Simulation summary

* K₄Mn₃F₁₂ (P2/m, no. 10): r²SCAN+U formation energy -3.01 eV/atom
* Mo5Re3 (P-4m2): isotropic Eliashberg theory in PBEsol superconducting temperature by isotropic Eliashberg theory 16.0 K
* Rb₂MgSiTe₄ (I-42m, no. 121): r²SCAN density 4.29 g/cm³, energy above competing phases -6 meV/atom, cohesive energy 3.01 eV/atom
* LaMnSn2 (P4/nmm): r²SCAN magnetic moment 0.00 μB/atom